compound, symmetry, functional, result, expt.
SrFe(SeO₄)₂, #2, r²SCAN+U, shear modulus 30.0 GPa; modulus of elasticity 77.0 GPa; Poisson coefficient 0.28; density 4.57 g/cm³; bulk modulus under hydrostatic loading 57.3 GPa; elastic anisotropy index Aᵁ 0.67, -
Ca₂GeO₄, #14, r2SCAN meta-GGA, shear modulus 45.6 GPa; modulus of elasticity 119 GPa; Poisson coefficient 0.30; density 3.94 g/cm³; bulk modulus under hydrostatic loading 99.1 GPa; elastic anisotropy index Aᵁ 0.81, Ca2GeO4 (α): density 3.62 g/cm³
Ce₂YPaO₈, #119, r2SCAN meta-GGA, shear modulus 84 GPa; modulus of elasticity 221 GPa, -
NbP₂S₆, #1, r²SCAN+rVV10, shear modulus 16.1 GPa; modulus of elasticity 39.4 GPa; Poisson coefficient 0.22; density 2.88 g/cm³; bulk modulus under hydrostatic loading 20.3 GPa; elastic anisotropy index Aᵁ 2.4, -
Sb2Se, C2/m, r²SCAN+rVV10, shear modulus 28.8 GPa; modulus of elasticity 74.5 GPa; Poisson coefficient 0.29; density 6.52 g/cm³; bulk modulus under hydrostatic loading 58.8 GPa; elastic anisotropy index Aᵁ 4.5, -
HfSe, I41md, r2SCAN meta-GGA, shear modulus 81.9 GPa; modulus of elasticity 205 GPa; Poisson coefficient 0.25; density 11 g/cm³; bulk modulus under hydrostatic loading 137 GPa; elastic anisotropy index Aᵁ 0.36, -
Y₅InAl₂, #140, r2SCAN meta-GGA, shear modulus 36.2 GPa; modulus of elasticity 89.4 GPa; Poisson coefficient 0.24; density 4.56 g/cm³; bulk modulus under hydrostatic loading 55.7 GPa; elastic anisotropy index Aᵁ 0.84, -
Sc₃TaN₄, #221, r2SCAN meta-GGA, shear modulus 191 GPa; modulus of elasticity 457 GPa, -
Sr₄Rh₃C₅, #12, r2SCAN meta-GGA, shear modulus 28.0 GPa; modulus of elasticity 74.9 GPa; Poisson coefficient 0.34; density 5.23 g/cm³; bulk modulus under hydrostatic loading 75.8 GPa; elastic anisotropy index Aᵁ 3.3, -
Li₂₃Zr₁₂N₂₃, #1, r2SCAN meta-GGA, shear modulus 111 GPa; modulus of elasticity 261 GPa, -
ScInSe3, Cmc21, r²SCAN+rVV10, shear modulus 16 GPa; modulus of elasticity 42 GPa, -
TaMnGaC, #164, r2SCAN meta-GGA, shear modulus 112 GPa; modulus of elasticity 278 GPa; Poisson coefficient 0.24; density 10.3 g/cm³; bulk modulus under hydrostatic loading 178 GPa; elastic anisotropy index Aᵁ 0.12, -
B2 MnNi, Pm-3m, r2SCAN meta-GGA, shear modulus 70 GPa; modulus of elasticity 183 GPa, -
SrMg₈Ir₄, #139, r2SCAN meta-GGA, shear modulus 29.0 GPa; modulus of elasticity 78.7 GPa; Poisson coefficient 0.36; density 7.20 g/cm³; bulk modulus under hydrostatic loading 91.4 GPa, -
BaCu₂Sb₂Se₆, #2, r²SCAN+rVV10, shear modulus 10.9 GPa; modulus of elasticity 26.8 GPa; Poisson coefficient 0.23; density 4.93 g/cm³; bulk modulus under hydrostatic loading 13.3 GPa; elastic anisotropy index Aᵁ 3.7, -
Cr₂VS₄, #8, r2SCAN meta-GGA, shear modulus 55.8 GPa; modulus of elasticity 137 GPa; Poisson coefficient 0.22; density 4.06 g/cm³; bulk modulus under hydrostatic loading 81.8 GPa; elastic anisotropy index Aᵁ 0.33, -